compound  space group  system  method  result
Mg3MnN2O  P4/mmm, tetragonal  -  r2SCAN  density of states within about 0.2 eV of the Fermi level 0.215 states/eV per atom; spin polarisation near the Fermi level 40.04 %; shear modulus (Hill average) 95.39 GPa; Young's modulus (Hill average) 230.3 GPa; elastic constant C11 251.4 GPa; elastic constant C12 46.69 GPa
La2Ru2Ge2C  C2/m, monoclinic  -  r2SCAN  electrons per atom (filled shells, Ge 4s) 1.4; band centre from the Fermi level (filled shells, Ge 4s) -8.88 eV; electrons per atom (filled shells, Ge 4p) 2.8; band centre from the Fermi level (filled shells, Ge 4p) -2.85 eV; electrons per atom (filled shells, C 2p) 2.9; band centre from the Fermi level (filled shells, C 2p) -4.19 eV
Mg3ZnO4  P4/mmm  -  r2SCAN  shear modulus 118 GPa; Young's modulus 288 GPa; Poisson ratio 0.22; density 4.46 g/cm³; hydrostatic bulk modulus 173 GPa; universal anisotropy index 0.20
ZrSb(PO4)3  R3c, rhombohedral  -  r2SCAN  mean Bader charge (Zr) 2.84 e; mean Bader charge (Sb) 3.31 e; mean Bader charge (P) 3.92 e; mean Bader charge (O) -1.49 e
Gd3InO6  R-3, rhombohedral  -  r2SCAN+rVV10  largest atomic moment 6.84 μB; magnetisation 0.00 T; lead of parallel spins over the best other order -4 meV per magnetic atom
LiBaRu2O8  C2/m, monoclinic  -  r2SCAN  magnetisation 0.19 T; spin polarisation at Fermi level 100 %
Sc2HfTiIr4  Immm, orthorhombic  -  r2SCAN  energy above competing phases 54 meV/atom
LaYO2(O2)  Cm  at 300 K  r2SCAN  lattice thermal conductivity (a) 9.2 W/(m K); lattice thermal conductivity (b) 9.2 W/(m K); lattice thermal conductivity (c) 7.0 W/(m K)
Ta2W2Ru  I4/mmm, tetragonal  Fe_Ru, 1 in 5  r2SCAN  density of states within about 0.4 eV of the Fermi level 0.466 states/eV per atom; spin polarisation near the Fermi level 8.45 %; net spin moment of the cell 1.897 μB; largest spin moment on one atom 2.215 μB
CoPtF6  R-3  at 300 K  r2SCAN+U  frequency below which heat is carried (50%) 55 cm-1; frequency below which heat is carried (90%) 153 cm-1
BaIrO3  C2/c, monoclinic  Bi_Ba (10-fold site), 1 in 6  TM  density of states within about 0.4 eV of the Fermi level 0.541 states/eV per atom
Ca2Ga2S5  P-3m1  -  optB88-vdW  energy of formation -1.49 eV/atom